Computed values

| Crystal | Symmetry | Theory | Result |
|---|---|---|---|
| Rb₂CsOCl | Amm2 | r2SCAN+rVV10 | cell volume V (20 atoms) 641.6 Å³ |
| ZrLu₃S₄ | Pm-3m | PET-OMAD-S (machine-learned potential) | unit-cell volume 147.9 Å³; number of atoms in the cell 8; volume per atom 18.49 Å³ |
| BaAg4Sb3 | P4/mmm | r2SCAN+rVV10 | unit cell volume (Z = 1) 203.8 Å³ |
| ordered Ge₀.₂₅Sn₀.₇₅O₂ | R3m | MACE-MPA-0 (machine-learned potential) | cell volume V (hexagonal axes, 36 atoms) 995.9 Å³; volume per atom 27.66 Å³ |
| ZnNi₄B₄ | Immm | r2SCAN | cell volume V (18 atoms) 154.3 Å³ |
| orthorhombic GeS | - | rVV10 | unit-cell volume (8 atoms) 177.2 Å³ |
| VCeLaN₄ | Cmcm | r2SCAN | unit cell volume 372.1 Å³; number of atoms in the cell 28 |
| SnGeSb2Se2Te3 | Cm | MACE-MPA-0 (machine-learned potential) | unit cell volume 573.8 Å³; number of atoms in the cell 18 |
| GeTi₃O₈ | C2 | PBE | unit cell volume (24 atoms) 572.7 Å³ |
| Al₅Zn₃ | Cmmm | LDA | unit cell volume 241.1 Å³; number of formula units Z 2; volume per atom 15.07 Å³ |
| ordered In₀.₅Ga₀.₅P₀.₅As₀.₅ | P3m1 | PET-OMAD-S (machine-learned potential) | cell volume (12 atoms) 289.0 Å³ |
| InB₄N₂P₃ | R3m | r2SCAN+rVV10 | cell volume V (hexagonal axes) 335.5 Å³; number of formula units Z 3; volume per atom 11.18 Å³ |
| C₁₉H₁₃N₅O₂ | Cc | r2SCAN+rVV10 | cell volume (Z = 4) 1583 Å³ |
| KNbO3 | Amm2 | r2SCAN | unit cell volume 130.2 Å³; number of atoms in the cell 10 |
| In₂Au | P-3m1 | PBE | unit-cell volume (3 atoms) 73.88 Å³ |
| SrCa(CO3)2 | R-3 | r2SCAN | unit cell volume (hexagonal axes) 397.8 Å³; number of atoms in the cell 30 |
| CuPtSc | I4mm | SevenNet-l3i5 (machine-learned potential) | cell volume V (6 atoms) 95.78 Å³ |
| In2SbBi | P4mm | PBE+D3(BJ) | unit cell volume (Z = 1) 114.0 Å³ |
| Sn₂Cu₃Au₃ | Pm | PBEsol | unit cell volume (Z = 1) 132.8 Å³ |
| C6H18B3Cl6N3Si3 | R3c | SevenNet-0+D3(BJ) (machine-learned potential) | conventional cell volume (hexagonal axes, 234 atoms) 2804 Å³ |
| SnSi4Ge4C | P1 | PET-OMat-S (machine-learned potential) | unit cell volume (10 atoms) 203.8 Å³; volume per atom 20.38 Å³ |
| Al₂Ca₃Si₂Te₂ | R-3m | HSE06 | unit cell volume (hexagonal axes, Z = 3) 695.2 Å³ |
| Fe₂B₃ | P6₃/mmc | r2SCAN | unit cell volume 77.40 Å³; number of atoms in the cell 10 |
| PbCdNa₂ | F-43m | PET-OMat-S (machine-learned potential) | unit cell volume (16 atoms) 424.7 Å³ |